Calculated properties

- In4C3 (R-3m): DFT-r2SCAN bulk modulus 107 GPa